Computed values

| Crystal | Space group | Method | Onset of the high-absorption region (α ≥ 10/μm) [eV] | R at 589 nm [%] | 589 nm refractive index | Optical constant k at λ = 589 nm | 193 nm refractive index | Optical constant k at λ = 193 nm |
|---|---|---|---|---|---|---|---|---|
| Cu2CdSiS2Te2 | C2, No. 5 | r²SCAN | 2.174 | 31.28 | 3.489 | 0.395 | 1.961 | 1.960 |
| InScGe2O7 | C2/m | revPBE0 | 6.505 | 8.536 | 1.825 | 0.000 | 2.230 | 0.129 |